Simulation summary

PET-OMat-S (machine-learned potential) predicts that YScO3 (R32) has a mean phonon thermal conductivity κph at a temperature of 300 K of 6.382 W m⁻¹ K⁻¹, a lattice thermal conductivity perpendicular to the c axis at 300 K of 6.610 W m⁻¹ K⁻¹, a κL,c(300 K) of 5.925 W m⁻¹ K⁻¹ and an average κL at 300 K (isotopically pure) of 6.383 W m⁻¹ K⁻¹. In the lab, YScO3 (cubic sesquioxide, Ia-3) shows a thermal conductivity of 4.1 W/(m K) (single crystal, undoped).
PET-OMat-S (machine-learned potential) gives B3 BeS (biaxial ε∥ = -1.5%, (111) plane) a mean phonon thermal conductivity κph at a temperature of 300 K of 190.6 W m⁻¹ K⁻¹, a lattice thermal conductivity perpendicular to the c axis at 300 K of 190.8 W m⁻¹ K⁻¹, a κL,c(300 K) of 190.3 W m⁻¹ K⁻¹ and an average κL at 300 K (isotopically pure) of 208.9 W m⁻¹ K⁻¹.